{"compound": "TiW2C3", "space_group": "No. 160", "method": "DFT-r2SCAN", "volume of the conventional unit cell (hexagonal axes) [Å³]": 185.8, "number of atoms in the cell": 18}
{"compound": "In3Al2GaSb6", "space_group": "No. 157", "method": "DFT-PBEsol", "volume of the conventional unit cell (12 atoms) [Å³]": 379.9}
{"compound": "LiMn5O8", "space_group": "No. 12", "method": "r2SCAN+U", "volume of the conventional unit cell [Å³]": 294.3, "number of formula units Z": 2}
{"compound": "PdAg3", "space_group": "I4/mmm", "method": "PET-OMat-S (machine-learned potential)", "volume of the conventional unit cell (8 atoms) [Å³]": 136.6}
{"compound": "NaCuSe2", "space_group": "Cccm", "method": "DFT-r2SCAN", "volume of the conventional unit cell [Å³]": 328.2, "number of atoms in the cell": 16}
{"compound": "K2Mn(SO4)2·2H2O", "space_group": "No. 2", "method": "AM05", "volume of the conventional unit cell [Å³]": 467.0, "number of atoms in the cell": 38, "volume per atom [Å³]": 12.29}
{"compound": "Ba2Eu(BO3)2", "space_group": "No. 8", "method": "DFT-r2SCAN", "volume of the conventional unit cell (Z = 2) [Å³]": 327.4, "volume per atom [Å³]": 14.88}
{"compound": "Cs2InI5", "space_group": "No. 123", "method": "DFT-PBEsol", "volume of the conventional unit cell (8 atoms) [Å³]": 391.0, "volume per atom [Å³]": 48.87}
{"compound": "Mo3Te5", "space_group": "No. 2", "method": "r2SCAN+rVV10", "volume of the conventional unit cell (Z = 10) [Å³]": 2050}
{"compound": "Ta2Pt", "space_group": "No. 140", "method": "DFT-PBEsol", "volume of the conventional unit cell [Å³]": 207.4, "number of atoms in the cell": 12}
{"compound": "Pb2BiNbO6", "space_group": "No. 12", "method": "OFR2", "volume of the conventional unit cell [Å³]": 297.0, "number of atoms in the cell": 20}
{"compound": "β-Cs2SO4", "method": "MS2", "volume of the conventional unit cell (28 atoms) [Å³]": 571.8}
{"compound": "AlIn2BNP3", "space_group": "No. 8", "method": "DFT-PBEsol", "volume of the conventional unit cell [Å³]": 282.8, "number of formula units Z": 2}
{"compound": "Sn3ZnO4", "space_group": "No. 38", "method": "PBE+D3(BJ)", "volume of the conventional unit cell (Z = 2) [Å³]": 278.8}
{"compound": "SrCdO2", "space_group": "No. 123", "method": "CHGNet 0.3.0 (machine-learned potential)", "volume of the conventional unit cell [Å³]": 64.75, "number of formula units Z": 1}
{"compound": "WC2", "space_group": "P6222", "method": "PET-OMat-S (machine-learned potential)", "volume of the conventional unit cell [Å³]": 80.02, "number of formula units Z": 3}
{"compound": "BaI2Cl4", "space_group": "No. 139", "method": "DFT-r2SCAN", "volume of the conventional unit cell (Z = 2) [Å³]": 536.5, "volume per atom [Å³]": 38.32}
{"compound": "KScSSe", "space_group": "No. 160", "method": "MS2", "volume of the conventional unit cell (hexagonal axes) [Å³]": 293.2, "number of formula units Z": 3, "volume per atom [Å³]": 24.44}
{"compound": "LiZnBeAlSe4", "space_group": "Pc", "method": "r2SCAN+rVV10", "volume of the conventional unit cell [Å³]": 337.1, "number of atoms in the cell": 16}
{"compound": "RhCo", "space_group": "Pm-3m", "method": "MACE-MPA-0 (machine-learned potential)", "volume of the conventional unit cell (Z = 1) [Å³]": 25.98}
{"compound": "vacancy-ordered double perovskite Cs2WCl6", "space_group": "Fm-3m", "method": "DFT-r2SCAN", "volume of the conventional unit cell (Z = 4) [Å³]": 1088}
{"compound": "Ga2Al4N5P", "space_group": "No. 156", "method": "DFT (LDA)", "volume of the conventional unit cell (12 atoms) [Å³]": 141.6}
{"compound": "RuAgCu2", "space_group": "No. 156", "method": "DFT-r2SCAN", "remark": "doubtful", "volume of the conventional unit cell [Å³]": 54.80, "number of atoms in the cell": 4}
{"compound": "CuInSb", "space_group": "No. 107", "method": "rev-vdW-DF2", "volume of the conventional unit cell (Z = 2) [Å³]": 130.8}